Simulation summary

compound  symmetry  method  remark  M_tot [μB per formula unit]
Pb2ScSbO6  Fm-3m, no. 225  HSE06  -  0.00
Y2Mo3N6  P63/mcm  r2SCANh  -  0.00
La3MnGa5O14  P321, no. 150  r2SCAN+U  -  0.00
GaNb3O9  Pc, no. 7  r2SCAN  -  0.00
WNi12Sn2Te2  Amm2, no. 38  PBEsol  -  0.00
Li2Cu5S5  C2, no. 5  PBEsol  -  0.00
Co2PdPt8  C2/m  r2SCAN  -  6.6
antifluorite Na2S  Fm-3m  r2SCAN+rVV10  -  0.00
Zn4AlSbTe4  I-4, no. 82  r2SCAN  -  0.00
Ag2InGaO4  P-3m1, no. 164  HSE06  -  0.00
MnFe2Pd9  P4/mmm  PBE  -  13.47
Tb2Mn2O7  Fd-3m  r2SCAN+U  4f moments left out  6.00